Computed values

MnNbS5 (P2_1/m, monoclinic) was studied in r2SCAN+rVV10, where its partial DOS of Mn 3d states at E_F per eV and Mn atom equals 0.77, its partial DOS of Nb 4d states at E_F per eV and Nb atom equals 0.59 and its partial DOS of S 3p states at E_F per eV and S atom equals 0.23.
V4Mn3Rh (P4/mmm, tetragonal) was studied in r²SCAN, where its partial DOS of V 3d states at E_F per eV and V atom equals 0.86, its partial DOS of Mn 3d states at E_F per eV and Mn atom equals 0.37 and its partial DOS of Rh 4d states at E_F per eV and Rh atom equals 1.13.
TaNi12Ge3 (P4/mmm) was studied in r²SCAN, where its partial DOS of Ta 5d states at E_F per eV and Ta atom equals 0.097, its partial DOS of Ni 3d states at E_F per eV and Ni atom equals 0.22, its partial DOS of Ge 4s states at E_F per eV and Ge atom equals 0.003 and its partial DOS of Ge 4p states at E_F per eV and Ge atom equals 0.18.
Within r²SCAN, CaCu3Ga5 (Cmcm) is found to have a partial DOS of Ca 3d states at E_F per eV and Ca atom of 0.32, a partial DOS of Cu 3d states at E_F per eV and Cu atom of 0.081, a partial DOS of Ga 4s states at E_F per eV and Ga atom of 0.055 and a partial DOS of Ga 4p states at E_F per eV and Ga atom of 0.27.
Within r²SCAN, Sr2Pd4GaSn3 (P-4m2) is found to have a partial DOS of Sr 4d states at E_F per eV and Sr atom of 0.51, a partial DOS of Pd 4d states at E_F per eV and Pd atom of 0.26, a partial DOS of Ga 4s states at E_F per eV and Ga atom of 0.054, a partial DOS of Ga 4p states at E_F per eV and Ga atom of 0.62, a partial DOS of Sn 5s states at E_F per eV and Sn atom of 0.053 and a partial DOS of Sn 5p states at E_F per eV and Sn atom of 0.61.
Within r²SCAN, TaNbSi4 (C2/m) is found to have a partial DOS of Ta 5d states at E_F per eV and Ta atom of 0.50, a partial DOS of Nb 4d states at E_F per eV and Nb atom of 0.52 and a partial DOS of Si 3p states at E_F per eV and Si atom of 0.12.
Within r²SCAN, CaIn12Sn6 (R-3, rhombohedral) is found to have a partial DOS of Ca 3d states at E_F per eV and Ca atom of 0.43, a partial DOS of In 5s states at E_F per eV and In atom of 0.11, a partial DOS of In 5p states at E_F per eV and In atom of 0.32, a partial DOS of Sn 5s states at E_F per eV and Sn atom of 0.084 and a partial DOS of Sn 5p states at E_F per eV and Sn atom of 0.39.
Within r²SCAN, FeRh3Al4 (P4/mmm, tetragonal) is found to have a partial DOS of Fe 3d states at E_F per eV and Fe atom of 0.31, a partial DOS of Rh 4d states at E_F per eV and Rh atom of 0.16 and a partial DOS of Al 3p states at E_F per eV and Al atom of 0.074.